{"formula": "elpasolite-type FeLiK2F6", "sg": "#225", "case": "neutral lithium interstitial (Li_i), supercell size: 30 atoms", "xc": "r²SCAN", "maximum host-atom displacement Δr_max [angstrom]": 0.817}
{"formula": "SnHfO4", "sg": "#65", "case": "neutral hydrogen interstitial defect (H_i), supercell size: 48 atoms", "xc": "r²SCAN", "maximum host-atom displacement Δr_max [angstrom]": 0.244}
{"formula": "SnNa2F6", "sg": "#162", "case": "neutral fluorine-site vacancy (VF), supercell size: 27 atoms", "xc": "r²SCAN", "maximum host-atom displacement Δr_max [angstrom]": 0.145}
{"formula": "Cd4SSe2Te", "sg": "#160", "case": "neutral fluorine interstitial defect (F_i), supercell size: 48 atoms", "xc": "r²SCAN", "maximum host-atom displacement Δr_max [angstrom]": 0.737}
{"formula": "Hf4Se5Te3", "sg": "#6", "case": "neutral hydrogen interstitial defect (H_i), supercell size: 24 atoms", "xc": "r²SCAN+D3(BJ)", "maximum host-atom displacement Δr_max [angstrom]": 0.278}
{"formula": "Pd4La3", "sg": "#148", "case": "neutral oxygen interstitial defect (O_i), supercell size: 28 atoms", "xc": "r²SCAN", "maximum host-atom displacement Δr_max [angstrom]": 0.239}
{"formula": "Mo2ULi2O10", "sg": "#2", "case": "neutral oxygen-site vacancy (VO) (site 4 of 5), supercell size: 30 atoms", "xc": "r²SCAN", "maximum host-atom displacement Δr_max [angstrom]": 0.299}
{"formula": "BiCd2YO6", "sg": "#146", "case": "neutral hydrogen interstitial defect (H_i), supercell size: 30 atoms", "xc": "r²SCAN", "maximum host-atom displacement Δr_max [angstrom]": 0.415}